First-principles data

Na2AcF5 (Cmcm, orthorhombic) | PBE0 | net magnetic moment per f.u. 0.00 μ_B
calcium peroxide (CaO2) (P3121, trigonal) | r2SCAN+rVV10 | net magnetic moment per f.u. 0.00 μ_B
orthorhombic lithium copper vanadate | r²SCAN (remark: other calculations of this phase find no net moment) | net magnetic moment per f.u. 1.00 μ_B
Sc4HfNbCo6 (I4/mmm, tetragonal) | HSE (remark: another spin order may be lower) | net magnetic moment per f.u. 3.38 μ_B
Cs2Co2Cl7 (C2/m, monoclinic) | r2SCAN+U+rVV10 | net magnetic moment per f.u. 0.00 μ_B
Zr2CuSi2 (C2/m, monoclinic) | r2SCAN+rVV10 | net magnetic moment per f.u. 0.00 μ_B
NaVS2 (P-3m1, trigonal) | r²SCAN (remark: another spin order may be lower) | net magnetic moment per f.u. 2.0 μ_B
Rb3BiNp2O9 (P-3m1, trigonal) | r2SCAN+U | net magnetic moment per f.u. 0.00 μ_B
H3PO2 (P21212) | GGA-PBE | net magnetic moment per f.u. 0.00 μ_B
CrSI (Pmmn, orthorhombic) | r2SCAN+rVV10 (remark: the magnetic order is undecided) | net magnetic moment per f.u. 3.0 μ_B
Ir4Si3Te (P21/c) | r²SCAN | net magnetic moment per f.u. 0.00 μ_B
Cr5CoGa3 (I4mm, tetragonal) | r²SCAN (remark: the magnetic order is undecided) | net magnetic moment per f.u. 0.00 μ_B
chalcopyrite BeSiAs2 (I-42d) | HSE06+D3 | net magnetic moment per f.u. 0.00 μ_B
sodium molybdate (Na2MoO4) (C2/m, monoclinic) | r²SCAN | net magnetic moment per f.u. 0.00 μ_B
Rb2NaTmCl6 (Fm-3m, cubic) | r2SCAN+rVV10 (remark: 4f moments left out) | net magnetic moment per f.u. 0.00 μ_B
Ni2Hf3Ta2O13 (C2/m, monoclinic) | GGA-PBE | net magnetic moment per f.u. 0.00 μ_B
BaSbAs (Pm, monoclinic) | r2SCAN+rVV10 | net magnetic moment per f.u. 0.00 μ_B
Pt3Co2Ni (Cmmm) | GGA-PBEsol | net magnetic moment per f.u. 5.56 μ_B
Cs16Li16Co7O28(PO4) (P1) | r2SCAN+U (remark: the magnetic order is undecided) | net magnetic moment per f.u. 4.00 μ_B
KInS2 (R-3m, rhombohedral) | HSE06+D3 | net magnetic moment per f.u. 0.00 μ_B
SmZn4As4 (P-3m1) | r²SCAN (remark: 4f moments left out) | net magnetic moment per f.u. 0.00 μ_B
ZrCrSe4 (P2/m, monoclinic) | rev-vdW-DF2 | net magnetic moment per f.u. 2.24 μ_B
lithium oxalate (Li2C2O4) (P21/c, monoclinic) | r²SCAN | net magnetic moment per f.u. 0.00 μ_B
HfSi5N8 (C2/m, monoclinic) | HSE | net magnetic moment per f.u. 0.00 μ_B
G-phase Ta6Ni16Si7 | r²SCAN | net magnetic moment per f.u. 0.00 μ_B
LaIr2Al2 (P4/nmm, tetragonal) | r²SCAN | net magnetic moment per f.u. 0.00 μ_B
Li2GeS3 (Cmc21) | r2SCAN+rVV10 | net magnetic moment per f.u. 0.00 μ_B
Sc2Al3 (Fdd2, orthorhombic) | r2SCAN+rVV10 | net magnetic moment per f.u. 0.00 μ_B
Sr4RhVO8 (P4/mmm) | r²SCAN | net magnetic moment per f.u. 0.00 μ_B
Y4C2F (Imma) | HSE | net magnetic moment per f.u. 0.00 μ_B
NbVO2(PO4)2 (P4/n, tetragonal) | r2SCAN+rVV10 | net magnetic moment per f.u. 0.00 μ_B
CuMgHgAlSe4 (I-4, tetragonal) | r2SCAN+rVV10 | net magnetic moment per f.u. 0.00 μ_B